Simulation summary

With r²SCAN, we obtain for PS4Tl3 [#217] a density of 5.76 g/cm3, a decomposition energy (negative if stable) of 53 meV atom⁻¹ and an atomisation energy per atom of 3.15 eV/atom. In experiments on PS4Tl3 (K3PS4 type, Pnma), the density is 6.04 g/cm³ (X-ray density, X-ray diffraction).

Calculations on YCoO3 [Pnma] with PBE yield a magnetic moment of 0.00 μ_B/atom.

With PBEsol, we obtain for zinc-blende CdSe [#216] a calculated band-gap energy of 0.44 eV. In the lab, it shows a band gap of 1.7 eV (zincblende, 300 K).

Calculations on Ru4Os2Cu3 [P-3m1] with PBE yield a modulus of elasticity in shear of 128 GPa and a Young's modulus of elasticity of 327 GPa.

Calculations on the cesium palladium chloride Cs2PdCl5 [#123] with r2SCAN+rVV10 yield a density of 3.58 g/cm3, an atomisation energy per atom of 3.18 eV/atom and a Fermi-level density of states of 0.065 per eV per atom.

With r²SCAN, we obtain for hexagonal La2O3 (01-11) a surface ionization energy of 5.01 eV.

With LDA, we obtain for alpha-B2Mo a density of states within about 0.2 eV of the Fermi energy of 0.485 states/eV per atom and a Fermi-surface average of vF of 6.541 10⁵ m/s.

With r²SCAN, we obtain for the vanadium platinum silicide VPtSi [#62] (spin-paired calculation) a modulus of elasticity in shear of 78 GPa and a Young's modulus of elasticity of 209 GPa.

With time-dependent LDA, we obtain for the magnesium beryllium chloride MgBe2Cl6 [#5] an energy loss at the strongest EEL peak by time-dependent density functional theory of 20.8 eV.

With LDA, we obtain for orthorhombic S2Si (biaxially strained by +2.4% in the (100) plane) a total energy per atom referenced to zero strain of 6.531 meV atom⁻¹ and an average in-plane stress (tensile positive) of 1.888 GPa.

With r2SCAN+rVV10, we obtain for ordered SbI1.5Cl1.5 [#146] a calculated direct gap Eg^dir of 2.82 eV.

Calculations on wurtzite GaN [#186] (-2% axial strain in the [0001] direction) with AM05 yield a total energy per atom referenced to zero strain of 4.737 meV atom⁻¹ and an axial stress under uniaxial loading (tensile positive) of -6.617 GPa.

Calculations on NbC/13 ML AlN/GaN at −2.2% strain with In in channel monolayer 2 with PBE (remark: planes in order from the GaN) yield a sheet carrier density ns of 24.0 10¹²/cm², an average ΦB of 2.11 eV, a buckling height of the least buckled nitride plane of 0.61 Å, a depth of the electron gas of 3.77 Å and a sub-band splitting of 1.04 eV.

Calculations on intermetallic CuNi3Sn2Bi [#8] with PET-OMat-S (machine-learned potential) (remark: without LO-TO splitting) yield a highest-frequency Γ mode without LO–TO splitting of 227 cm^-1.

Calculations on the cadmium iron bromide CdFeBr4 [#166] with r2SCAN+rVV10 yield a density of 5.02 g/cm3, a decomposition energy (negative if stable) of 15 meV atom⁻¹ and an atomisation energy per atom of 2.89 eV/atom.

With r2SCAN+rVV10, we obtain for CdSb2Se [#194] a magnetic moment of 0.00 μ_B/atom.

Calculations on a neutral W vacancy in WTaO4 [P-421m] (24-atom cell) with revPBE yield a density of states within about 0.4 eV of the Fermi energy of 0.314 states/eV per atom.

With phonons alone in PBEsol, at 300 K, we obtain for Li6SiAs [P4/mmm] an electron mean free path λ (300 K) of 11.8 nm.

Calculations on IrS2 [Pbcn] with r²SCAN yield a formation enthalpy of -0.41 eV/atom. In the lab, IrS2 (orthorhombic, Pnma) shows a formation enthalpy of -133.1 kJ/mol (298 K).

With r²SCAN, we obtain for the rhenium technetium silicide Re2TcSi2 [#139] a density of 13.28 g/cm3, a decomposition energy (negative if stable) of 40 meV atom⁻¹, an atomisation energy per atom of 6.39 eV/atom and a Fermi-level density of states of 0.30 per eV per atom.

Calculations on BiIPo [#166] with r2SCAN+rVV10 yield a cell volume per atom of 39.9 Å³ per atom.

Calculations on the gallium bromide GaBr [#62] with r2SCAN+rVV10 yield a magnetic moment of 0.00 μ_B/atom.

Calculations on the lanthanum silver oxide LaAgO3 [#62] (temperature: 300) with Boltzmann equation in PET-MAD, on a structure that the potential relaxed and DFT didn't yield a relative coherence contribution to the lattice thermal conductivity at 300 K (BTE, machine-learned potential) of 6 %, a relative weight of the four-phonon channel in the scattering of phonons that carry heat, from MLIP-based Boltzmann transport at 300 K of 4 % and a phonon mean free path at 50% cumulative lattice thermal conductivity at 300 K (BTE, machine-learning potential) of 22.8 nm.

Calculations on Mg2GeO4 [Fd-3m] (+2.25% biaxial strain in the (001) plane, other dimensions held) with r²SCAN yield an electron effective mass m* of 0.33 m0.